trigonal Ti₂ScCa₃O₉ (P3̄m1, #164) by rMS-RPBEl => unit-cell volume 188.6 Å³, number of formula units Z 1
rhombohedral Sn₂SeTe (R3̄m, #166) by DFT-LDA => volume of the conventional unit cell (hexagonal axes) 336.0 Å³, number of formula units Z 3, volume per atom 28.00 Å³
SrCa15Cu16O32 (I4/mmm) by r2SCAN+U => volume of the conventional unit cell 1508 Å³, number of formula units Z 2
rhombohedral In₃BNSb₃ (R3m, #160) by AM05 => conventional cell volume (hexagonal axes, 24 atoms) 609.9 Å³, volume per atom 25.41 Å³
tetragonal B₄O₄F₄ (I4/mmm, #139) by r2SCAN0 => cell volume V 324.0 Å³, number of atoms in the cell 24
monoclinic Zn₄SSeTe₂ (Cm, #8) by DFT (PBEsol) => unit cell volume 389.0 Å³, number of atoms in the cell 16
orthorhombic Al₂InN₃ (Immm, #71) by DFT (PBE) => conventional cell volume 121.0 Å³, number of formula units Z 2, volume per atom 10.08 Å³
rhombohedral Nb₂Sc₃Li₃C₄ (R3̄m, #166) by DFT (PBEsol) => cell volume (hexagonal axes) 544.3 Å³, number of formula units Z 3, volume per atom 15.12 Å³
orthorhombic NiSc₃C₄ (Immm, #71) by r2SCAN meta-GGA => unit cell volume (Z = 2) 177.6 Å³
tetragonal Nb₃N₄ (I4/mmm, #139) by r2SCAN meta-GGA => unit cell volume (Z = 2) 157.5 Å³
tetragonal CuTa (P4/nmm, #129) by r2SCAN meta-GGA => cell volume (4 atoms) 59.36 Å³
In6Se7 (P21/m) by r2SCAN meta-GGA => conventional cell volume 686.7 Å³, number of formula units Z 2
rhombohedral bismuth sulfide (Bi₂S₃) (R3̄m, #166) by optB88-vdW => cell volume (hexagonal axes) 398.0 Å³, number of atoms in the cell 15, volume per atom 26.53 Å³
tetragonal chromium monoboride by r2SCAN meta-GGA => cell volume V 131.8 Å³, number of atoms in the cell 16
ZrV4Mo (F-43m) by optB88-vdW => unit cell volume 366.6 Å³, number of formula units Z 4
monoclinic AlGa₃O₆ (Cm, #8) by DFT (PBE) => unit-cell volume 212.0 Å³, number of atoms in the cell 20